When the 193Ir Mössbauer spectrum of Ni3IrZn (P21/c, No. 14) is calculated with DFT (r2SCAN), the Ir IS vs. Ir metal is 0.77 mm/s.